Calculated properties

FeBi2 [I4/mcm], (101) surface, 6.5 Å film by HSE06 (remark: doubtful: the result may have an error that comes from the set-up or the analysis) → largest spin moment on one atom 3.170 μB
FeGa2S4 [P-3m1], spins alternating (10-10) planes by HSE06 → largest spin moment on one atom 3.511 μB
Na2CoS2 [Ibam, #72] by HSE06 (remark: doubtful: it relaxed to a cell whose proportions differ from the given one's by over 8%) → largest spin moment on one atom 2.566 μB
AgMn2GaSe4 [I-42m, #121] by AM05 (remark: not the ground state) → largest spin moment on one atom 4.283 μB
trirutile Ta2VO6, under biaxial strain of +1% in the (001) plane by LDA (remark: not the ground state) → largest spin moment on one atom 2.322 μB
K2MnGeF6 [R-3] by DD-RSH-CAM → largest spin moment on one atom 4.717 μB
CrHfF6 [I4/mmm], at 9 GPa by PBEsol → largest spin moment on one atom 3.654 μB
FeIn2S4 [I-42m] by PBE0-1/3 → largest spin moment on one atom 3.568 μB
CoIn2TiO6 [R3, #146], under biaxial strain of +1.5% in the (0001) plane by PBEsol → largest spin moment on one atom 2.524 μB, energy relative to the unstrained cell 4.833 meV/atom, mean in-plane stress, positive in tension 4.757 GPa
Sc2CoNiO6 [P21/c] by N12 → largest spin moment on one atom 0.628 μB
Cu2MnGeS2Te2 [Fmm2, #42] by r2SCAN → largest spin moment on one atom 4.322 μB
VSi5C6 [P3m1, #156] by HSE03 → largest spin moment on one atom 1.011 μB